First-principles data

Ba2ICl3 (P-4m2) by HSE -> calculated smallest direct band-gap energy Eg,dir 5.50 eV, calculated band gap with SOC 5.29 eV, calculated minimum vertical band gap in the presence of SOC 5.29 eV
Ag2GeO3 (P2_12_12_1), n-type carriers by HSE06 + SOC -> S (600 K, doping 1e+18 cm⁻³) -464 μV/K, S (600 K, doping 1e+19 cm⁻³) -270 μV/K, S (600 K, doping 1e+20 cm⁻³) -103 μV/K
As2Se3 (P-1) by r2SCAN and r2SCAN+rVV10 -> ε(0) 9.1; vs experimental value: As2Se3 (amorphous): static permittivity = 8.87 (298 K, at wavelength 10^8 um (about 3 MHz))
LaRhSe (P3m1) by r²SCAN -> plasma frequency 1.58 eV, square root of the mean-square Fermi velocity 4.73 ×10⁵ m/s, bulk resistivity × electron mean free path 97.9 ×10⁻¹⁶ Ω m², smallest intraband plasma frequency 1.11 eV, highest plasma frequency ωp in any direction 1.76 eV, product of resistivity and electron mean free path along the most favourable axis 79.7 ×10⁻¹⁶ Ω m²
B6P (R-3m) by DD-RSH-CAM -> calculated VBM–CBM gap 3.35 eV; vs experimental value: band gap = 3.3 eV (boron carbide type, 300 K, indirect, E perpendicular to c, optical absorption)
Cr2Mo4O9 (P-3c1), transition: Néel by HSE06 fit to orders -> Néel temperature in the mean-field approximation from a fit to HSE06 energies of magnetic configurations 2125 K, paramagnetic Curie temperature θp by energy-mapping analysis with HSE06 -1734 K, spin-wave bandwidth (HSE06, total-energy mapping) 392 meV, HSE06 magnon velocity vm by the energy-mapping method 41.4 km s⁻¹
Sr2Zn3Sn intermetallic (Fmmm) by r²SCAN -> Im ε_inter at ħω = 3 eV 8.1, Im ε_inter at ħω = 5 eV 4.2
Hg5Te4Se (R3m), valence-band holes by r2SCAN + SOC (remark: The undoped crystal's own electrons and holes change the coefficient by 10 μV/K or more up to 10¹⁹ per cm³ at 300 K, up to 10²⁰ at 600 K and up to 10²⁰ at 900 K, and the second set's often at heavier doping and lower temperature too. Those values, of which some even have their sign reversed, hang on the overlap, and on giving electrons and holes the same relaxation time. r2SCAN can close a real gap. HSE06 gives these bands no gap) -> S (900 K, doping 1e+18 cm⁻³) -18 μV/K, S (900 K, doping 1e+19 cm⁻³) 1 μV/K, S (900 K, doping 1e+20 cm⁻³) 120 μV/K, S (900 K, doping 1e+21 cm⁻³) 76 μV/K
BaSb2F12 (P-1), H in an interstitial position, in the growth limit that most favours this defect by r2SCAN+rVV10 with HSE06 band edges -> defect formation energy of the +1 charge state for EF at the valence band edge -3.90 eV, defect formation energy of the 0 charge state for EF at the valence band edge 1.38 eV, defect formation energy of the -1 charge state for EF at the valence band edge 6.77 eV
Ga6AlAs7 (I-4m2) by GW (G₀W₀@r2SCAN) -> calculated VBM–CBM gap 1.62 eV
vanadium tin selenide (VSn2Se6) (P-31m), 2D slab, 1 ML by r2SCAN+D3(BJ) -> energy of cleavage 0.34 J m-2
BaMg2Sb2(10-11)/AlTaO4(010) by r2SCAN+rVV10 with HSE06 band edges -> valence band lineup (BaMg2Sb2 measured from AlTaO4) 3.76 eV, conduction band lineup (BaMg2Sb2 measured from AlTaO4) -0.06 eV
LiAcCl4 (I41/a) by r2SCAN+rVV10 -> principal component of the electric field gradient at the chlorine site -4.65 ×10²¹ V/m², Cl quadrupolar asymmetry parameter ηQ 0.03, size of the Cl NMR quadrupolar coupling CQ 9.18 MHz, frequency of the uppermost Cl NQR line 4.59 MHz
potassium ytterbium cadmium arsenide (K2YbCdAs2) (P-4m2) by r2SCAN+rVV10 -> volume 28.8 Å^3/atom
Co2Pt intermetallic (P-3m1) by PBEsol+DMFT -> largest screened d-shell local moment in the paramagnetic phase 0.998 Bohr magnetons, maximum short-time (τ = 0) d-shell moment 1.697 Bohr magnetons, QP mass enhancement 2.441
titanium manganese cobalt silicide (TiMnCoSi) (F-43m) by r²SCAN -> C11 456 GPa, C12 131 GPa, C44 149 GPa